{"formula": "tetragonal Ta₅Zn", "sg": "P4/mmm, #123", "case": "(001) slab", "xc": "r2SCAN", "adsorption energy of whole H2O in r2SCAN [eV]": -0.81}